According to r2SCAN, WFeSi (F-43m, no. 216) has a bulk modulus B of 251 GPa.